| Compound | Symmetry | Method | Volume of the conventional unit cell [Å³] | Number of formula units Z | Volume per atom [Å³] |
|---|---|---|---|---|---|
| N2S2Sr5 | No. 12 | PET-OMat-S+D3(BJ) (machine-learned potential) | 445.7 | 2 | 24.76 |